First-principles data

PET-OMat-S (machine-learned potential) run on PbSnCo4Mn2 [P4/mmm, no. 123] finished: unit cell volume (Z = 1) = 110.2 Å³
r2SCAN+rVV10 run on Ga2TeSe2 [I4_1md, no. 109] finished: volume of the unit cell = 565.4 Å³, number of formula units Z = 4, volume per atom = 28.27 Å³
PET-MAD-S 1.6 (machine-learned potential) run on Zn3Mg2O5 [R-3m, no. 166] finished: cell volume V (hexagonal axes) = 287.0 Å³, number of atoms in the cell = 30
r2SCAN-L run on Rb4MgP2 [R-3m] finished: cell volume V (hexagonal axes, 21 atoms) = 844.0 Å³, volume per atom = 40.19 Å³
HSE06 run on Cu3CdPd2 [P4/mmm, no. 123] finished: unit-cell volume (Z = 1) = 86.08 Å³
r2SCAN+D3(BJ) run on PtTeSeS3 [P1, no. 1] finished: cell volume V = 136.5 Å³, number of formula units Z = 1
PET-OMat-S (machine-learned potential) run on CaCd2P2 [P-3m1] finished: unit cell volume = 113.9 Å³, number of formula units Z = 1
SevenNet-0 (machine-learned potential) run on ScYRb2SeS3 [Pm, no. 6] finished: unit cell volume = 217.9 Å³, number of formula units Z = 1, volume per atom = 27.24 Å³
PBEsol run on FeGe2Te2Se [P1] (remark: not the ground state) finished: unit cell volume (12 atoms) = 268.9 Å³
r²SCAN run on Pt3Ta [Fmmm, no. 69] finished: conventional cell volume (Z = 4) = 249.4 Å³
r²SCAN run on Ga3Rh [Cmcm, no. 63] finished: conventional cell volume (16 atoms) = 249.0 Å³
PBE run on bixbyite Al2O3 [Ia-3] finished: conventional cell volume = 721.8 Å³, number of atoms in the cell = 80